Computed values

CdI2-type SiS<sub>2</sub>, electrons by HSE06 + spin-orbit coupling → Seebeck coefficient (1e+18 cm⁻³ doping, 900 K) -702 uV/K, Seebeck coefficient (1e+19 cm⁻³ doping, 900 K) -503 uV/K, Seebeck coefficient (1e+20 cm⁻³ doping, 900 K) -306 uV/K, Seebeck coefficient (1e+21 cm⁻³ doping, 900 K) -118 uV/K
monoclinic ZrO2 (P21/c), electrons by r²SCAN + spin-orbit coupling → Seebeck coefficient (1e+18 cm⁻³ doping, 900 K) -761 uV/K, Seebeck coefficient (1e+19 cm⁻³ doping, 900 K) -563 uV/K, Seebeck coefficient (1e+20 cm⁻³ doping, 900 K) -366 uV/K, Seebeck coefficient (1e+21 cm⁻³ doping, 900 K) -179 uV/K
Tl<sub>2</sub>ZrS<sub>3</sub> (P2<sub>1</sub>/m), electrons by HSE06 + spin-orbit coupling → Seebeck coefficient (1e+18 cm⁻³ doping, 900 K) -702 uV/K, Seebeck coefficient (1e+19 cm⁻³ doping, 900 K) -506 uV/K, Seebeck coefficient (1e+20 cm⁻³ doping, 900 K) -312 uV/K, Seebeck coefficient (1e+21 cm⁻³ doping, 900 K) -135 uV/K
IrAsS<sub>4</sub> (C2/m), electrons by r²SCAN + spin-orbit coupling (remark: The undoped crystal's own electrons and holes change the coefficient by 10 μV/K or more up to 10¹⁹ per cm³ at 600 K and up to 10¹⁹ at 900 K, and the second set's often at heavier doping and lower temperature too. Those values hang on the gap, and on giving electrons and holes the same relaxation time. r2SCAN usually makes a gap too narrow. HSE06 gives these bands a gap of 0.91 eV) → Seebeck coefficient (1e+18 cm⁻³ doping, 900 K) -112 uV/K, Seebeck coefficient (1e+19 cm⁻³ doping, 900 K) -158 uV/K, Seebeck coefficient (1e+20 cm⁻³ doping, 900 K) -159 uV/K, Seebeck coefficient (1e+21 cm⁻³ doping, 900 K) -87 uV/K